At the GFN1-xTB (tight binding) level, WSi3C4 (Amm2) shows a unit cell volume of 191.2 Å³ and a number of formula units Z of 2.